CHGNet 0.3.0 (machine-learned potential) run on 211 MAX phase Ti₂AlC, (0001) biaxial strain, ε = +1% finished: strain energy = 1.771 meV atom⁻¹, direction-averaged in-plane stress σip (positive for tension) = 1.886 GPa
GGA-PBE run on galena (lead(II) sulfide), (001) biaxial strain, ε = +1.2% finished: strain energy = 3.103 meV atom⁻¹, direction-averaged in-plane stress σip (positive for tension) = 1.519 GPa
PET-OMAD-S (machine-learned potential) run on cubic rhenium trioxide [Pm3̄m], -2.25% uniaxial deformation along [110], cell otherwise fixed finished: strain energy = 9.033 meV atom⁻¹, tension-positive uniaxial stress = -9.969 GPa
PET-OMAD-S (machine-learned potential) run on tetragonal LiBSiO₄ [I4̄], (001) biaxial strain, ε = +0.8% finished: strain energy = 0.544 meV atom⁻¹, direction-averaged in-plane stress σip (positive for tension) = 1.135 GPa
PET-OMAD-S+D3(BJ) (machine-learned potential) run on ZnTe (zinc telluride), +1% uniaxial strain parallel to [111] finished: strain energy = 0.700 meV atom⁻¹, tension-positive uniaxial stress = 0.823 GPa
MACE-MPA-0+D3(BJ) (machine-learned potential) run on B3 zinc(II) oxide, -4.5% uniaxial deformation along [111], cell otherwise fixed finished: strain energy = 17.47 meV atom⁻¹, tension-positive uniaxial stress = -9.972 GPa
PET-OMat-S (machine-learned potential) run on fluorite cadmium(II) fluoride [Fm3̄m], (001) biaxial strain, ε = +1.5% finished: strain energy = 3.211 meV atom⁻¹, direction-averaged in-plane stress σip (positive for tension) = 2.499 GPa
EAM (force field) run on Ag [Fm-3m], +4.5% shear strain between [001] and [110] finished: strain energy = 6.156 meV atom⁻¹, shear component of the stress tensor = 2.564 GPa
PET-OMAD-S (machine-learned potential) run on monoclinic barium bismuthate [C2/m], (100) biaxial strain, ε = +3% finished: strain energy = 19.90 meV atom⁻¹, direction-averaged in-plane stress σip (positive for tension) = 6.208 GPa
PET-OMAD-S+D3(BJ) (machine-learned potential) run on 2H-SnS2 [P-3m1], -0.5% biaxial strain in the (0001) plane finished: strain energy = 0.483 meV atom⁻¹, direction-averaged in-plane stress σip (positive for tension) = -0.739 GPa
r²SCAN run on Au (gold), (001) biaxial strain, ε = -2% (remark: doubtful) finished: strain energy = 2.521 meV atom⁻¹
GGA-PBEsol run on B2NAs [P-4m2], +1.5% uniaxial strain along [110] finished: strain energy = 2.116 meV atom⁻¹, tension-positive uniaxial stress = 4.988 GPa
PET-OMAD-S (machine-learned potential) run on Ti3Nb2N5 [R-3m], +1.6% biaxial strain in the (10-10) plane, other dimensions held finished: strain energy = 9.893 meV atom⁻¹, direction-averaged in-plane stress σip (positive for tension) = 9.608 GPa
PBE+D3(BJ) run on tetragonal SnPbO₂ [P4mm], under biaxial strain of -4.5% in the (001) plane, other dimensions fixed finished: strain energy = 45.06 meV atom⁻¹, direction-averaged in-plane stress σip (positive for tension) = -9.228 GPa
GFN1-xTB (tight binding) run on white tin (tin), (001) biaxial strain, ε = -1% finished: strain energy = 3.744 meV atom⁻¹, direction-averaged in-plane stress σip (positive for tension) = -2.782 GPa
PET-OMAD-S (machine-learned potential) run on GaN (gallium(III) nitride), -1% uniaxial strain parallel to [0001] finished: strain energy = 1.173 meV atom⁻¹, tension-positive uniaxial stress = -3.357 GPa
PET-OMat-S+D3(BJ) (machine-learned potential) run on trigonal BeZnSeTe [P3m1], (0001) biaxial strain, ε = -1.5% finished: strain energy = 4.597 meV atom⁻¹, direction-averaged in-plane stress σip (positive for tension) = -2.235 GPa
SevenNet-l3i5 (machine-learned potential) run on D022-TiGa₃, (001) biaxial strain, ε = +0.5% finished: strain energy = 0.477 meV atom⁻¹, direction-averaged in-plane stress σip (positive for tension) = 0.952 GPa
PET-OMAD-S (machine-learned potential) run on rock-salt niobium monocarbide [Fm3̄m], -1.2% uniaxial strain parallel to [110] finished: strain energy = 1.567 meV atom⁻¹, tension-positive uniaxial stress = -3.786 GPa
PBEsol+D3 run on rutile zinc difluoride [P4₂/mnm], under biaxial strain of +3% in the (001) plane, other dimensions fixed finished: strain energy = 13.86 meV atom⁻¹, direction-averaged in-plane stress σip (positive for tension) = 6.053 GPa
PET-OMat-S (machine-learned potential) run on SiGe [P-3m1], +2% biaxial strain in the (0001) plane finished: strain energy = 9.602 meV atom⁻¹, direction-averaged in-plane stress σip (positive for tension) = 3.360 GPa
PET-OMat-S (machine-learned potential) run on rock-salt barium sulphide, (111) biaxial strain, ε = +1.5% finished: strain energy = 3.226 meV atom⁻¹, direction-averaged in-plane stress σip (positive for tension) = 1.012 GPa
PET-MAD-S 1.6 (machine-learned potential) run on trigonal GaAl₂NP₂ [P3m1], (0001) biaxial strain, ε = -1.5% finished: strain energy = 4.953 meV atom⁻¹, direction-averaged in-plane stress σip (positive for tension) = -3.238 GPa
rigid-ion Morse (force field) run on rutile titania [P4₂/mnm], under +1.8% shear between [110] and [001] finished: strain energy = 1.429 meV atom⁻¹, shear component of the stress tensor = 2.430 GPa